DFT results

GGA-PBEsol gives Mo3Zn (Pm-3n, cubic) a volume of the unit cell of 117.6 Å³, a number of formula units Z of 2 and a volume per atom of 14.70 Å³.
vdW-DF-C09 predicts that Mg3Hg2STe4 (R3m) has a volume of the unit cell (hexagonal axes, 30 atoms) of 963.3 Å³.
GGA-PBEsol gives ordered Ta0.25Nb0.75 (P2/m, monoclinic) a volume of the unit cell of 70.29 Å³ and a number of atoms in the cell of 4.
MACE-MPA-0 (machine-learned potential) gives Ta2Mo3 (Fmmm) a volume of the unit cell (Z = 4) of 334.3 Å³ and a volume per atom of 16.72 Å³.
r²SCAN gives Pt2Sc3Y (Pmc21, orthorhombic) a volume of the unit cell of 257.4 Å³ and a number of formula units Z of 2.
r²SCAN predicts that NiAg2In3 (P3m1) has a volume of the unit cell of 118.5 Å³, a number of atoms in the cell of 6 and a volume per atom of 19.75 Å³.
MACE-MPA-0+D3(BJ) (machine-learned potential) gives S4SnZr (P2/m, monoclinic) a volume of the unit cell (6 atoms) of 134.7 Å³.
BEEF-vdW predicts that As4GeSnTe8 (C2/m, monoclinic) has a volume of the unit cell (28 atoms) of 850.3 Å³ and a volume per atom of 30.37 Å³.
SevenNet-l3i5 (machine-learned potential) predicts that SiTi (I-4m2) has a volume of the unit cell of 63.05 Å³ and a number of formula units Z of 2.
r²SCAN gives AgGaSe4Si (I-4, tetragonal) a volume of the unit cell of 347.5 Å³ and a number of atoms in the cell of 14.
GGA-PBEsol predicts that IrRu3 (Imm2, orthorhombic) has a volume of the unit cell of 108.0 Å³ and a number of atoms in the cell of 8.
r2SCAN+U+rVV10 predicts that chromium(II,III) fluoride (C2/c, monoclinic) has a volume of the unit cell of 348.3 Å³ and a number of atoms in the cell of 28.
PET-OMAD-S (machine-learned potential) predicts that N2Zr3 (Immm, orthorhombic) has a volume of the unit cell (Z = 2) of 142.5 Å³.
r²SCAN gives Ag2As2S7 (C2/m, monoclinic) a volume of the unit cell of 533.1 Å³, a number of formula units Z of 2 and a volume per atom of 24.23 Å³.
r²SCAN gives AlBO3 (R-3c) a volume of the unit cell (hexagonal axes, Z = 6) of 211.8 Å³ and a volume per atom of 7.060 Å³.
MS0 gives Al2GaSb3 (I-4m2, tetragonal) a volume of the unit cell (Z = 2) of 354.0 Å³ and a volume per atom of 29.50 Å³.